Computed values

rhombohedral Y$_{6}$MoO$_{12}$ (space group R-3) | PET-OMAD-S+D3(BJ) (machine-learned potential) | cell volume (hexagonal axes) 740.2 Å³ | number of atoms in the cell 57 | volume per atom 12.99 Å³
hexagonal Mo$_{2}$Co$_{3}$Ni (space group P-6m2) | MACE-MPA-0 (machine-learned potential) | cell volume 74.93 Å³ | number of atoms in the cell 6
rhombohedral GaAl$_{6}$N$_{4}$As$_{3}$ (space group R3m) | DFT-r2SCAN | cell volume (hexagonal axes, 42 atoms) 638.2 Å³
tetragonal Ir$_{4}$Ga$_{3}$Si (space group P4/mmm) | DFT (LDA) | cell volume 108.0 Å³ | number of atoms in the cell 8 | volume per atom 13.49 Å³
monoclinic Mg$_{2}$CdZnSe$_{4}$ (space group Cm) | MACE-MPA-0 (machine-learned potential) | cell volume 432.8 Å³ | number of formula units Z 2
triclinic K$_{2}$Au$_{2}$SnS$_{4}$ (space group P-1) | BLYP | cell volume 670.5 Å³ | number of formula units Z 2
β-MoB2 (space group R-3m) | r²SCAN+rVV10 | cell volume (hexagonal axes) 163.4 Å³ | number of atoms in the cell 18
Nb2O3Se (space group P3m1) | PBE+D3(BJ) | cell volume 85.15 Å³ | number of atoms in the cell 6
tetragonal Ca4AsNSe (space group I4mm) | DFT-r2SCAN | cell volume 325.1 Å³ | number of formula units Z 2 | volume per atom 23.22 Å³
orthorhombic LaSeCl (space group Pnma) | DFT-HSE06 | cell volume 301.7 Å³ | number of formula units Z 4
monoclinic Mg$_{4}$PdSb (space group C2/c) | DFT-r2SCAN | cell volume (Z = 4) 537.6 Å³
monoclinic NbAs$_{2}$ (space group C2/m) | PET-OMAD-S+D3(BJ) (machine-learned potential) | cell volume (12 atoms) 204.7 Å³ | volume per atom 17.06 Å³
tetragonal SrPtGe$_{2}$Si (space group I4mm) | N12 | cell volume 190.7 Å³ | number of atoms in the cell 10
monoclinic CaBiF$_{7}$ (space group P2$_{1}$) | DFT-r2SCAN | cell volume 285.1 Å³ | number of formula units Z 2
monoclinic Na$_{2}$ScPuS$_{4}$ (space group P2/m) | DFT-r2SCAN | cell volume (Z = 1) 176.1 Å³
rock-salt ZnTe (space group Fm-3m) | PET-OMAD-S (machine-learned potential) | cell volume (8 atoms) 181.4 Å³ | volume per atom 22.67 Å³
C4H6O2S2 (space group P-1) | HSE06+D3 | cell volume 303.8 Å³ | number of atoms in the cell 28 | volume per atom 10.85 Å³
tetragonal Ca$_{2}$IrAgN (space group P4/mmm) | DFT-r2SCAN | cell volume (5 atoms) 96.15 Å³
wulfenite (PbMoO$_{4}$) (space group I4$_{1}$/a) | DFT (LDA) | cell volume (24 atoms) 334.7 Å³
tetragonal CuGaSn (space group I4mm) | DFT-PBEsol | cell volume 107.6 Å³ | number of atoms in the cell 6
monoclinic AgSc(SeO$_{4}$)$_{2}$ (space group C2/m) | DFT-r2SCAN | cell volume (24 atoms) 352.1 Å³
trigonal CaVP$_{2}$Se$_{6}$ (space group P-31c) | r²SCAN+rVV10 | cell volume 491.4 Å³ | number of formula units Z 2 | volume per atom 24.57 Å³
LaGe2TaO8 (space group I-4m2) | DFT-PBEsol | cell volume (24 atoms) 305.6 Å³
TiNi2Pt2 (space group C2/m) | optPBE-vdW | cell volume 138.6 Å³ | number of formula units Z 2